Crystal; Space group; System; Theory; Remark; Result
Ag2SiTe3; Cc; electrons in the conduction band; HSE06 + spin-orbit coupling; -; "Seebeck coefficient S at T = 300 K and doping concentration 1e+18 cm⁻³ -239 μV K⁻¹; Seebeck coefficient S at T = 300 K and doping concentration 1e+19 cm⁻³ -92 μV K⁻¹; Seebeck coefficient S at T = 300 K and doping concentration 1e+20 cm⁻³ -77 μV K⁻¹; Seebeck coefficient S at T = 300 K and doping concentration 1e+21 cm⁻³ -39 μV K⁻¹"
Cu4SiP8; I41/a; electrons in the conduction band; r2SCAN + spin-orbit coupling; -; "Seebeck coefficient S at T = 300 K and doping concentration 1e+18 cm⁻³ -515 μV K⁻¹; Seebeck coefficient S at T = 300 K and doping concentration 1e+19 cm⁻³ -330 μV K⁻¹; Seebeck coefficient S at T = 300 K and doping concentration 1e+20 cm⁻³ -189 μV K⁻¹; Seebeck coefficient S at T = 300 K and doping concentration 1e+21 cm⁻³ -66 μV K⁻¹"
Ag2CdSiTeSe3; Cm; electrons in the conduction band; r2SCAN + spin-orbit coupling; The undoped crystal's own electrons and holes change the coefficient by 10 μV/K or more up to 10¹⁸ per cm³ at 900 K, and the second set's often at heavier doping and lower temperature too. Those values hang on the gap, and on giving electrons and holes the same relaxation time. r2SCAN usually makes a gap too narrow. HSE06 gives these bands a gap of 1.20 eV; "Seebeck coefficient S at T = 300 K and doping concentration 1e+18 cm⁻³ -228 μV K⁻¹; Seebeck coefficient S at T = 300 K and doping concentration 1e+19 cm⁻³ -81 μV K⁻¹; Seebeck coefficient S at T = 300 K and doping concentration 1e+20 cm⁻³ -24 μV K⁻¹"
La3Ta2N5Se2; I4/mmm; electrons in the conduction band; r2SCAN + spin-orbit coupling; The undoped crystal's own electrons and holes change the coefficient by 10 μV/K or more up to 10¹⁸ per cm³ at 600 K and up to 10¹⁹ at 900 K, and the second set's often at heavier doping and lower temperature too. Those values hang on the gap, and on giving electrons and holes the same relaxation time. r2SCAN usually makes a gap too narrow. HSE06 gives these bands a gap of 0.72 eV; "Seebeck coefficient S at T = 300 K and doping concentration 1e+18 cm⁻³ -385 μV K⁻¹; Seebeck coefficient S at T = 300 K and doping concentration 1e+19 cm⁻³ -188 μV K⁻¹; Seebeck coefficient S at T = 300 K and doping concentration 1e+20 cm⁻³ -34 μV K⁻¹; Seebeck coefficient S at T = 300 K and doping concentration 1e+21 cm⁻³ -34 μV K⁻¹"
PdAu2F6; P-1; holes; HSE06 + spin-orbit coupling; The holes are so heavy that they may hop rather than move in bands, which the calculation assumes; "Seebeck coefficient S at T = 300 K and doping concentration 1e+18 cm⁻³ 738 μV K⁻¹; Seebeck coefficient S at T = 300 K and doping concentration 1e+19 cm⁻³ 540 μV K⁻¹; Seebeck coefficient S at T = 300 K and doping concentration 1e+20 cm⁻³ 345 μV K⁻¹; Seebeck coefficient S at T = 300 K and doping concentration 1e+21 cm⁻³ 170 μV K⁻¹"
pyrochlore Sc2Si2O7; -; holes; r2SCAN + spin-orbit coupling; -; "Seebeck coefficient S at T = 300 K and doping concentration 1e+18 cm⁻³ 766 μV K⁻¹; Seebeck coefficient S at T = 300 K and doping concentration 1e+19 cm⁻³ 567 μV K⁻¹; Seebeck coefficient S at T = 300 K and doping concentration 1e+20 cm⁻³ 370 μV K⁻¹; Seebeck coefficient S at T = 300 K and doping concentration 1e+21 cm⁻³ 178 μV K⁻¹"
C16H16N2O10Zn; P1; electrons in the conduction band; HSE06 + spin-orbit coupling; -; "Seebeck coefficient S at T = 300 K and doping concentration 1e+18 cm⁻³ -615 μV K⁻¹; Seebeck coefficient S at T = 300 K and doping concentration 1e+19 cm⁻³ -417 μV K⁻¹; Seebeck coefficient S at T = 300 K and doping concentration 1e+20 cm⁻³ -225 μV K⁻¹; Seebeck coefficient S at T = 300 K and doping concentration 1e+21 cm⁻³ -66 μV K⁻¹"
Sn2O3; C2/m; electrons in the conduction band; r2SCAN + spin-orbit coupling; -; "Seebeck coefficient S at T = 300 K and doping concentration 1e+18 cm⁻³ -424 μV K⁻¹; Seebeck coefficient S at T = 300 K and doping concentration 1e+19 cm⁻³ -232 μV K⁻¹; Seebeck coefficient S at T = 300 K and doping concentration 1e+20 cm⁻³ -79 μV K⁻¹; Seebeck coefficient S at T = 300 K and doping concentration 1e+21 cm⁻³ -39 μV K⁻¹"
orthorhombic Ga2Se3; Imm2; holes; r2SCAN + spin-orbit coupling; The undoped crystal's own electrons and holes change the coefficient by 10 μV/K or more up to 10¹⁸ per cm³ at 900 K, and the second set's often at heavier doping and lower temperature too. Those values hang on the gap, and on giving electrons and holes the same relaxation time. r2SCAN usually makes a gap too narrow. HSE06 gives these bands a gap of 1.61 eV; "Seebeck coefficient S at T = 300 K and doping concentration 1e+18 cm⁻³ 548 μV K⁻¹; Seebeck coefficient S at T = 300 K and doping concentration 1e+19 cm⁻³ 352 μV K⁻¹; Seebeck coefficient S at T = 300 K and doping concentration 1e+20 cm⁻³ 169 μV K⁻¹; Seebeck coefficient S at T = 300 K and doping concentration 1e+21 cm⁻³ 39 μV K⁻¹"
YNbO4; P2/c; electrons in the conduction band; HSE06 + spin-orbit coupling; -; "Seebeck coefficient S at T = 300 K and doping concentration 1e+18 cm⁻³ -645 μV K⁻¹; Seebeck coefficient S at T = 300 K and doping concentration 1e+19 cm⁻³ -447 μV K⁻¹; Seebeck coefficient S at T = 300 K and doping concentration 1e+20 cm⁻³ -254 μV K⁻¹; Seebeck coefficient S at T = 300 K and doping concentration 1e+21 cm⁻³ -91 μV K⁻¹"
BaAu2SnSeS3; P1; holes; r2SCAN + spin-orbit coupling; The undoped crystal's own electrons and holes change the coefficient by 10 μV/K or more up to 10¹⁸ per cm³ at 900 K, and the second set's often at heavier doping and lower temperature too. Those values hang on the gap, and on giving electrons and holes the same relaxation time. r2SCAN usually makes a gap too narrow. HSE06 gives these bands a gap of 1.42 eV; "Seebeck coefficient S at T = 300 K and doping concentration 1e+18 cm⁻³ 450 μV K⁻¹; Seebeck coefficient S at T = 300 K and doping concentration 1e+19 cm⁻³ 255 μV K⁻¹; Seebeck coefficient S at T = 300 K and doping concentration 1e+20 cm⁻³ 90 μV K⁻¹; Seebeck coefficient S at T = 300 K and doping concentration 1e+21 cm⁻³ 19 μV K⁻¹"
Cd2P3I; C2/c; electrons; r2SCAN + spin-orbit coupling; -; "Seebeck coefficient S at T = 300 K and doping concentration 1e+18 cm⁻³ -398 μV K⁻¹; Seebeck coefficient S at T = 300 K and doping concentration 1e+19 cm⁻³ -208 μV K⁻¹; Seebeck coefficient S at T = 300 K and doping concentration 1e+20 cm⁻³ -70 μV K⁻¹; Seebeck coefficient S at T = 300 K and doping concentration 1e+21 cm⁻³ -40 μV K⁻¹"
Rb2PbO3; Cmc21; electrons; r2SCAN + spin-orbit coupling; -; "Seebeck coefficient S at T = 300 K and doping concentration 1e+18 cm⁻³ -404 μV K⁻¹; Seebeck coefficient S at T = 300 K and doping concentration 1e+19 cm⁻³ -214 μV K⁻¹; Seebeck coefficient S at T = 300 K and doping concentration 1e+20 cm⁻³ -70 μV K⁻¹"
AgTiO(AsO4); C2/c; holes; r2SCAN + spin-orbit coupling; The holes are so heavy that they may hop rather than move in bands, which the calculation assumes; "Seebeck coefficient S at T = 300 K and doping concentration 1e+18 cm⁻³ 756 μV K⁻¹; Seebeck coefficient S at T = 300 K and doping concentration 1e+19 cm⁻³ 557 μV K⁻¹; Seebeck coefficient S at T = 300 K and doping concentration 1e+20 cm⁻³ 359 μV K⁻¹; Seebeck coefficient S at T = 300 K and doping concentration 1e+21 cm⁻³ 161 μV K⁻¹"
CsGa7; R-3m; holes; HSE06 + spin-orbit coupling; -; "Seebeck coefficient S at T = 300 K and doping concentration 1e+18 cm⁻³ -31 μV K⁻¹; Seebeck coefficient S at T = 300 K and doping concentration 1e+19 cm⁻³ -31 μV K⁻¹; Seebeck coefficient S at T = 300 K and doping concentration 1e+20 cm⁻³ -33 μV K⁻¹; Seebeck coefficient S at T = 300 K and doping concentration 1e+21 cm⁻³ 2 μV K⁻¹"
PbV2O6; C2/m; electrons; r2SCAN + spin-orbit coupling; The electrons are so heavy that they may hop rather than move in bands, which the calculation assumes; "Seebeck coefficient S at T = 300 K and doping concentration 1e+18 cm⁻³ -807 μV K⁻¹; Seebeck coefficient S at T = 300 K and doping concentration 1e+19 cm⁻³ -608 μV K⁻¹; Seebeck coefficient S at T = 300 K and doping concentration 1e+20 cm⁻³ -410 μV K⁻¹; Seebeck coefficient S at T = 300 K and doping concentration 1e+21 cm⁻³ -211 μV K⁻¹"
ThB2O5; C2/c; holes; HSE06 + spin-orbit coupling; -; "Seebeck coefficient S at T = 300 K and doping concentration 1e+18 cm⁻³ 672 μV K⁻¹; Seebeck coefficient S at T = 300 K and doping concentration 1e+19 cm⁻³ 474 μV K⁻¹; Seebeck coefficient S at T = 300 K and doping concentration 1e+20 cm⁻³ 283 μV K⁻¹; Seebeck coefficient S at T = 300 K and doping concentration 1e+21 cm⁻³ 126 μV K⁻¹"
C14H6AgN7O3; Cm; electrons; HSE06 + spin-orbit coupling; -; "Seebeck coefficient S at T = 300 K and doping concentration 1e+18 cm⁻³ -694 μV K⁻¹; Seebeck coefficient S at T = 300 K and doping concentration 1e+19 cm⁻³ -496 μV K⁻¹; Seebeck coefficient S at T = 300 K and doping concentration 1e+20 cm⁻³ -299 μV K⁻¹; Seebeck coefficient S at T = 300 K and doping concentration 1e+21 cm⁻³ -114 μV K⁻¹"
Ba2Sc2O5; Pbam; electrons in the conduction band; HSE06 + spin-orbit coupling; -; "Seebeck coefficient S at T = 300 K and doping concentration 1e+18 cm⁻³ -509 μV K⁻¹; Seebeck coefficient S at T = 300 K and doping concentration 1e+19 cm⁻³ -314 μV K⁻¹; Seebeck coefficient S at T = 300 K and doping concentration 1e+20 cm⁻³ -143 μV K⁻¹; Seebeck coefficient S at T = 300 K and doping concentration 1e+21 cm⁻³ -45 μV K⁻¹"
cubic BaSnO3; Pm-3m; electrons in the conduction band; r2SCAN + spin-orbit coupling; -; "Seebeck coefficient S at T = 300 K and doping concentration 1e+18 cm⁻³ -286 μV K⁻¹; Seebeck coefficient S at T = 300 K and doping concentration 1e+19 cm⁻³ -115 μV K⁻¹; Seebeck coefficient S at T = 300 K and doping concentration 1e+20 cm⁻³ -30 μV K⁻¹"
BaGa2GeSe6; P1; electrons in the conduction band; r2SCAN + spin-orbit coupling; -; "Seebeck coefficient S at T = 300 K and doping concentration 1e+18 cm⁻³ -602 μV K⁻¹; Seebeck coefficient S at T = 300 K and doping concentration 1e+19 cm⁻³ -405 μV K⁻¹; Seebeck coefficient S at T = 300 K and doping concentration 1e+20 cm⁻³ -212 μV K⁻¹; Seebeck coefficient S at T = 300 K and doping concentration 1e+21 cm⁻³ -59 μV K⁻¹"
Zn2VO3(PO4); Cm; electrons in the conduction band; HSE06 + spin-orbit coupling; The electrons are so heavy that they may hop rather than move in bands, which the calculation assumes; "Seebeck coefficient S at T = 300 K and doping concentration 1e+18 cm⁻³ -710 μV K⁻¹; Seebeck coefficient S at T = 300 K and doping concentration 1e+19 cm⁻³ -511 μV K⁻¹; Seebeck coefficient S at T = 300 K and doping concentration 1e+20 cm⁻³ -315 μV K⁻¹; Seebeck coefficient S at T = 300 K and doping concentration 1e+21 cm⁻³ -134 μV K⁻¹"
Mg8ZnN6; P63/mcm; holes; r2SCAN + spin-orbit coupling; -; "Seebeck coefficient S at T = 300 K and doping concentration 1e+18 cm⁻³ 693 μV K⁻¹; Seebeck coefficient S at T = 300 K and doping concentration 1e+19 cm⁻³ 495 μV K⁻¹; Seebeck coefficient S at T = 300 K and doping concentration 1e+20 cm⁻³ 297 μV K⁻¹; Seebeck coefficient S at T = 300 K and doping concentration 1e+21 cm⁻³ 106 μV K⁻¹"
Ba3Sr2Si2N6; C2/c; electrons in the conduction band; HSE06 + spin-orbit coupling; -; "Seebeck coefficient S at T = 300 K and doping concentration 1e+18 cm⁻³ -407 μV K⁻¹; Seebeck coefficient S at T = 300 K and doping concentration 1e+19 cm⁻³ -216 μV K⁻¹; Seebeck coefficient S at T = 300 K and doping concentration 1e+20 cm⁻³ -69 μV K⁻¹"